{"formula": "delta-Al3Ni2", "sg": "P-3m1", "case": "-1% uniaxial strain along [11-20]", "xc": "PBEsol", "lowest optical phonon at the zone centre (negative if imaginary) [cm⁻¹]": 202.6}
{"formula": "MoZn₈", "sg": "I4/mmm", "xc": "PBEsol", "lowest optical phonon at the zone centre (negative if imaginary) [cm⁻¹]": 87.53}
{"formula": "Ru₂Si", "sg": "Fm-3m", "case": "external pressure of 4 GPa", "xc": "HSE06", "lowest optical phonon at the zone centre (negative if imaginary) [cm⁻¹]": 167.8}
{"formula": "NaLiAl₂Te₄", "sg": "I-4", "xc": "PBEsol", "lowest optical phonon at the zone centre (negative if imaginary) [cm⁻¹]": 37.53, "mean electronic relative permittivity": 5.993, "long-wavelength refractive index (mean over directions)": 2.448, "birefringence (extraordinary less ordinary index)": 0.029}
{"formula": "FrInO2", "sg": "I-42d", "xc": "r2SCAN", "lowest optical phonon at the zone centre (negative if imaginary) [cm⁻¹]": 57.25, "mean electronic relative permittivity": 3.723, "long-wavelength refractive index (mean over directions)": 1.929, "birefringence (extraordinary less ordinary index)": -0.039}
{"formula": "wurtzite MgTe", "case": "uniaxial [11-20] strain of -2%", "xc": "HSE06", "lowest optical phonon at the zone centre (negative if imaginary) [cm⁻¹]": 40.00}
{"formula": "δ-Pd₂Al₃", "sg": "P-3m1", "xc": "r2SCAN", "lowest optical phonon at the zone centre (negative if imaginary) [cm⁻¹]": 147.4}
{"formula": "Sr₆Se₃TeS₂", "sg": "C2/m", "xc": "PBEsol", "lowest optical phonon at the zone centre (negative if imaginary) [cm⁻¹]": 57.86, "mean electronic relative permittivity": 5.385, "long-wavelength refractive index (mean over directions)": 2.321}
{"formula": "B₂PN", "sg": "I-42d", "xc": "GFN1-xTB (tight binding)", "lowest optical phonon at the zone centre (negative if imaginary) [cm⁻¹]": 377.9}
{"formula": "Cu₂PdZn₃", "sg": "P4/mmm", "xc": "PBEsol", "lowest optical phonon at the zone centre (negative if imaginary) [cm⁻¹]": 102.3}
{"formula": "Y₂ScInN₄", "sg": "P4/mmm", "case": "+1.5% (001) biaxial strain", "xc": "PBEsol", "lowest optical phonon at the zone centre (negative if imaginary) [cm⁻¹]": -211.0}
{"formula": "NaSrCaInBr₆", "sg": "R3", "case": "with the lattice vectors of NaCaCdInBr₆", "xc": "r2SCAN", "lowest optical phonon at the zone centre (negative if imaginary) [cm⁻¹]": 39.60, "mean electronic relative permittivity": 3.371, "long-wavelength refractive index (mean over directions)": 1.836, "birefringence (extraordinary less ordinary index)": -0.034}
{"formula": "LaYPt2", "sg": "Amm2", "case": "+0.8% biaxial strain in the (001) plane", "xc": "HSE06", "lowest optical phonon at the zone centre (negative if imaginary) [cm⁻¹]": 65.20}
{"formula": "Hf₃N", "sg": "P6₃22", "xc": "PET-OMat-S (machine-learned potential)", "lowest optical phonon at the zone centre (negative if imaginary) [cm⁻¹]": 84.61}
{"formula": "Y₆P₃TeSe₂", "sg": "C2/m", "xc": "PBEsol", "lowest optical phonon at the zone centre (negative if imaginary) [cm⁻¹]": 90.63}
{"formula": "MoTiSiGe₃", "sg": "C2", "case": "-1.5% (010) biaxial strain", "xc": "PBEsol", "lowest optical phonon at the zone centre (negative if imaginary) [cm⁻¹]": 125.6}
{"formula": "MgHg2ZnTe4", "sg": "P-4m2", "case": "on the lattice of CdHg2ZnTe4", "xc": "HSE06", "lowest optical phonon at the zone centre (negative if imaginary) [cm⁻¹]": 25.41}
{"formula": "TiCrNiAl", "sg": "F-43m", "xc": "r2SCAN", "lowest optical phonon at the zone centre (negative if imaginary) [cm⁻¹]": 143.4}
{"formula": "ceria (CeO₂)", "sg": "Fm-3m", "xc": "r2SCAN", "lowest optical phonon at the zone centre (negative if imaginary) [cm⁻¹]": 270.9, "mean lattice thermal conductivity at 300 K [W/(m K)]": 14.49, "mean lattice thermal conductivity at 300 K with a single isotope of each element [W/(m K)]": 14.51, "experiment": "thermal conductivity 0.117 W/(cm K) (ceramic, 320.3 K, sintered, density 6.20 g/cm3)"}
{"formula": "Cd4MgZnSe5Te", "sg": "Cm", "case": "-2% biaxial strain in the (001) plane", "xc": "PBEsol", "lowest optical phonon at the zone centre (negative if imaginary) [cm⁻¹]": 30.28}
{"formula": "TiVAl₂", "sg": "I4/mmm", "xc": "HSE06", "lowest optical phonon at the zone centre (negative if imaginary) [cm⁻¹]": 107.3}
{"formula": "Ba₂CdGa₂O₆", "sg": "C2/m", "xc": "r2SCAN", "lowest optical phonon at the zone centre (negative if imaginary) [cm⁻¹]": -47.08, "mean electronic relative permittivity": 3.926, "long-wavelength refractive index (mean over directions)": 1.981}
{"formula": "CdHgS₂", "sg": "P-4m2", "case": "external pressure of 2 GPa", "xc": "r2SCAN", "lowest optical phonon at the zone centre (negative if imaginary) [cm⁻¹]": 16.18}
{"formula": "Ge₂BiAsSe₅", "sg": "Cm", "xc": "r2SCAN", "lowest optical phonon at the zone centre (negative if imaginary) [cm⁻¹]": -96.20}
{"formula": "PdCu", "sg": "C2/m", "case": "with the lattice vectors of PdAu", "xc": "PBEsol", "lowest optical phonon at the zone centre (negative if imaginary) [cm⁻¹]": 70.66}
{"formula": "LiNi2Sb", "sg": "Fm-3m", "xc": "PBEsol", "lowest optical phonon at the zone centre (negative if imaginary) [cm⁻¹]": 147.9}
{"formula": "B33 ZrAl", "xc": "PET-OMat-S (machine-learned potential)", "lowest optical phonon at the zone centre (negative if imaginary) [cm⁻¹]": 117.7}
{"formula": "HgP₂", "sg": "Pna2₁", "case": "+1.5% [001] uniaxial strain, lateral dimensions fixed", "xc": "r2SCAN", "lowest optical phonon at the zone centre (negative if imaginary) [cm⁻¹]": 40.97, "mean electronic relative permittivity": 11.71, "long-wavelength refractive index (mean over directions)": 3.423}
{"formula": "Sr₅MgS₆", "sg": "C2/m", "case": "with the lattice vectors of Ca₅MgS₆", "xc": "PBEsol", "lowest optical phonon at the zone centre (negative if imaginary) [cm⁻¹]": 112.5, "mean electronic relative permittivity": 5.485, "long-wavelength refractive index (mean over directions)": 2.342}
{"formula": "TiTa₂Nb₂", "sg": "C2/m", "xc": "r2SCAN", "lowest optical phonon at the zone centre (negative if imaginary) [cm⁻¹]": 78.45}
{"formula": "Ag2In2SeS3", "sg": "C2", "xc": "HSE12", "lowest optical phonon at the zone centre (negative if imaginary) [cm⁻¹]": 35.99}
{"formula": "wurtzite BeS", "sg": "P6₃mc", "case": "external pressure of 4.5 GPa", "xc": "PET-OMat-S (machine-learned potential)", "lowest optical phonon at the zone centre (negative if imaginary) [cm⁻¹]": 154.6, "mean lattice thermal conductivity at 300 K [W/(m K)]": 176.4, "lattice thermal conductivity across the c axis at 300 K [W/(m K)]": 183.6, "lattice thermal conductivity along the c axis at 300 K [W/(m K)]": 162.1, "mean lattice thermal conductivity at 300 K with a single isotope of each element [W/(m K)]": 192.9}